Simulation summary

Sc4ZrFe5 in P4/mmm; r2SCAN meta-GGA (remark: another spin order may be lower); magnetic moment: 7.35 μB per formula unit